Q: What does linear response in LDA give for ScTc2 (space group Fd-3m)?
A: The highest Stoner factor is 0.46.